Within r2SCAN+rVV10, Ba4AsTe2Br [Cmmm] is found to have an energy of formation of -2.0 eV/atom.
InAu2Ca2 [Immm, no. 71] was studied in r2SCAN, where its energy of formation equals -0.8 eV/atom.
Al3InBAs5 [R3m, no. 160] was studied in LDA, where its energy of formation equals -0.2 eV/atom.
Within r2SCAN, La10Ge3Sb3 [P-62m, no. 189] is found to have an energy of formation of -1.0 eV/atom.